First-principles data

Y<sub>3</sub>ONS<sub>2</sub> (space group C2/m), p-type carriers
functional: HSE06+SOC
highest power factor over relaxation time (300 K): 6.7 ×10¹⁰ W/(m K² s)
highest power factor over relaxation time (600 K): 16 ×10¹⁰ W/(m K² s)
highest power factor over relaxation time (900 K): 24 ×10¹⁰ W/(m K² s)

NaBa<sub>3</sub>Os<sub>2</sub>O<sub>9</sub> (space group P6<sub>3</sub>/mmc)
functional: DFT (r2SCAN)
shear modulus: 37.6 GPa
Young's modulus: 99.3 GPa
Poisson ratio: 0.32
density: 7.40 g/cm³
hydrostatic bulk modulus: 92.3 GPa

Nb<sub>2</sub>RhC (space group R-3m), (10-11) slab
functional: DFT (PBEsol)
work function: 4.03 eV

HfZr<sub>2</sub>Se<sub>6</sub> (space group P-3m1), temperature: 600 K
functional: r²SCAN+rVV10
frequency below which heat is carried (50%): 48 cm-1
frequency below which heat is carried (90%): 117 cm-1

RaFeOsO6 (space group P312), 189Os Mössbauer spectrum
functional: DFT (r2SCAN)
isomer shift against a source of ¹⁸⁹Ir (Os): -1.80 mm/s

copper aluminum diselenide (101)/zinc tin phosphide (101) interface, lattice match 2
functional: r²SCAN+rVV10
work of separation: 1.13 J/m²
shortest distance across: 2.17 Å

ordered Mg<sub>0.25</sub>Hg<sub>0.25</sub>Cd<sub>0.5</sub>S (space group I-42m), Cd-on-Mg antisite defect (Cd<sub>Mg</sub>)
functional: hybrid DFT (HSE06)
transition level above valence band (+2/0): 0.18 eV
transition level below conduction band (+2/0): 2.03 eV

Ca<sub>2</sub>BiVO<sub>6</sub> (space group Cmc2<sub>1</sub>)
functional: r²SCAN+U
density: 4.93 g/cm³
energy above competing phases: -40 meV/atom

YAu4Ga (space group P2/m)
functional: DFT (r2SCAN)
plasma frequency: 5.28 eV
rms Fermi velocity: 7.66 ×10⁵ m/s
resistivity times mean free path: 14.6 ×10⁻¹⁶ Ω m²
lowest plasma frequency: 4.73 eV
highest plasma frequency: 5.75 eV
resistivity times mean free path along best axis: 12.3 ×10⁻¹⁶ Ω m²

chalcopyrite AgInS2 (space group I-42d), In on Ag's site, in the growth that favours it most
functional: r²SCAN with HSE06 band edges
remark: further charges may be stable
formation energy with Fermi level at valence band top (charge +2): -1.13 eV

Rh<sub>5</sub>Ga<sub>2</sub>As (space group Pbam)
functional: the RPA on a reaction (on r²SCAN's orbitals)
energy to give off solid Ga by the RPA: 1.52 eV per Ga atom

iron (100)/scandium fluoride (100) interface, lattice match 2
functional: r²SCAN+rVV10
shortest distance across: 2.04 Å
interface dipole: -1.02 eV

Co<sub>3</sub>Ir (space group Imm2)
functional: DFT (PBEsol)
resistivity at 300 K: 17.0 μΩ cm

BaZnOSe (space group P3m1)
functional: DFT (r2SCAN)
isochoric specific heat at 298 K: 0.307 J/(g K)

CH2 (space group P21/m)
functional: HSE06+D3
net magnetic moment: 0.00 μB per atom

Pr<sub>3</sub>Si<sub>2</sub> (space group P4/mbm)
functional: DFT (r2SCAN)
bulk modulus: 65 GPa